We ran r2SCAN meta-GGA on CaSiTeO6 in P-6c2 and found that its net magnetic moment is 0.00 μB/formula unit.
When the Cr-Au-Al compound CrAu8Al2 in C2/m is calculated with r2SCAN meta-GGA, the total spin moment per formula unit is 4.25 μB.
We ran r2SCAN meta-GGA on the scandium oxide Sc2O3 in Pbcn and found that its total magnetic moment is 0.00 μB per formula unit.
When the potassium lithium telluride KLi3Te2 in C2/m is calculated with r2SCAN meta-GGA, the total magnetic moment per formula unit is 0.00 μB.
We ran BEEF-vdW on the cobalt nickel zinc oxide CoNiZnO4 in Imma (remark: another spin order may be lower) and found that its net moment per formula unit is 1.00 μB.
We ran r2SCAN meta-GGA on the Mn-Fe-Ir compound MnFe2Ir3 in P-3m1 (remark: the magnetic order is undecided) and found that its total magnetic moment per formula unit is 4.3 μB.
We ran HSE06 hybrid DFT on the copper tantalum sulfide Cu3TaS4 in I-42m and found that its net moment is 0.00 μB/formula unit.
When YCo2In in P63/mmc is calculated with r2SCAN meta-GGA (remark: another spin order may be lower), the net magnetic moment is 2.20 μB per formula unit.
We ran DFT (PBEsol) on the Mn-Ru-Pd-Co compound MnRu2PdCo2 in P4mm (remark: not the ground state) and found that its magnetic moment is 4.37 μB per formula unit.
We ran optB88-vdW on the yttrium cobalt oxide Y6CoO12 in R-3 (remark: another spin order may be lower) and found that its net magnetic moment is 2.99 μB per formula unit.
When the osmium silicide Os2Si in Pbam is calculated with r2SCAN meta-GGA, the magnetic moment per formula unit is 0.00 μB.
When the lanthanum silicide La5Si3 in I4/mcm is calculated with DFT-LDA, the total magnetic moment per formula unit is 0.00 μB.
When the silver cadmium vanadium oxide Ag2CdV2O7 in P-421m is calculated with r2SCAN meta-GGA, the net magnetic moment is 0.00 μB per formula unit.
We ran r2SCAN+rVV10 on PbSnTe4 in P3m1 and found that its total spin moment is 0.00 μB/formula unit.
We ran r2SCAN meta-GGA on the gallium tantalum niobium oxide GaTaNb4O12 in Cmmm (remark: the magnetic order is undecided) and found that its magnetic moment per formula unit is 2.00 μB.
When the Sc-Mg-Co compound ScMgCo4 in F-43m is calculated with r2SCAN meta-GGA, the magnetic moment is 5.63 μB per formula unit.
We ran r2SCAN meta-GGA on the Ra-Ni-Zn compound RaNi2Zn in Pmma (remark: the magnetic order is undecided) and found that its magnetic moment per formula unit is 0.18 μB.
We ran r2SCAN meta-GGA on the barium magnesium molybdenum nitride Ba2MgMoN4 in I-4 and found that its magnetic moment per formula unit is 0.00 μB.
We ran PBE+U on the manganese gallium fluoride MnGaF5 in Cmcm and found that its total magnetic moment per formula unit is 0.00 μB.
When the magnesium titanium selenide Mg3TiSe5 in P21/m is calculated with r2SCAN+rVV10, the magnetic moment is 0.00 μB per formula unit.
When the Ba-Pd compound Ba2Pd in P-3m1 is calculated with r2SCAN meta-GGA, the net magnetic moment is 0.00 μB per formula unit.
We ran r2SCAN meta-GGA on the titanium chromium arsenide TiCrAs in P-62m and found that its net magnetic moment is 2.10 μB per formula unit.
We ran PBE+U on the manganese lead chromium oxide Mn4PbCr3O12 in Im-3 (remark: another spin order may be lower) and found that its total spin moment is 24.0 μB per formula unit.
When the La-Pb compound LaPb2 in Cmmm is calculated with r2SCAN meta-GGA, the total magnetization per formula unit is 0.00 μB.
When the calcium iron silicide CaFe2Si2 in I4/mmm is calculated with TPSS (remark: other calculations of this phase find no net moment), the magnetic moment per formula unit is 3.14 μB.
When the Ni-Fe compound NiFe3 in Pmmm is calculated with BLYP (remark: another spin order may be lower), the magnetic moment is 8.15 μB/formula unit.
We ran HSEsol on Sc23MoSe24S24 in P1 (remark: the magnetic order is undecided) and found that its total spin moment is 3.00 μB per formula unit.
When Ba2VO4 in I4/mmm is calculated with r2SCAN+U, the total magnetic moment per formula unit is 0.00 μB.
We ran r2SCAN meta-GGA on the hafnium iridium boride HfIr3B4 in P63/m and found that its magnetic moment per formula unit is 0.00 μB.
When the Ta-W-Ni-Os compound Ta3W2Ni2Os in P4mm is calculated with DFT (PBE), the magnetic moment is 0.00 μB per formula unit.
When the potassium actinium molybdenum oxide KAcMo2O8 in P-3m1 is calculated with HSE06 hybrid DFT, the magnetic moment per formula unit is 0.00 μB.
We ran r2SCAN meta-GGA on Cu2MgGeSe4 in Pmn21 and found that its magnetic moment is 0.00 μB per formula unit.